Calculated properties

Compound, Space group, Case, Theory, Remark, Result
Ni₅Al, "Cmmm, orthorhombic", -, r2SCAN, without LO-TO splitting, highest phonon wavenumber at q = 0 (without LO–TO splitting) 343 cm⁻¹
TiSi₂O₆, "C2/c, monoclinic", "O monovacancy (VO), Wyck. 8f, x/a = 0.14, y/b = 0.49, z/c = 0.96", r²SCAN with HSE06 band edges, -, zero-phonon line for hole capture in charge state +1 3.12 eV; relaxation energy for hole capture in charge state +1 0.99 eV; avg. phonon energy (h⁺ capture at q = +1) 91 meV; Huang–Rhys factor (lower bound) for hole capture in the +1 charge state 10.9; classical hole capture barrier (q = +1) 1.14 eV; emission peak energy for radiative hole capture in charge state +1 2.13 eV
LiNi₂Sb, "Fm3̄m, cubic", -, MS2, -, DOS near E_F (about ±0.2 eV) 0.556 states/eV per atom; mean Fermi speed 5.637 10⁵ m/s
V2O5, P4/n, -, r2SCAN, -, shear modulus 31 GPa; Young's modulus (Y) 69 GPa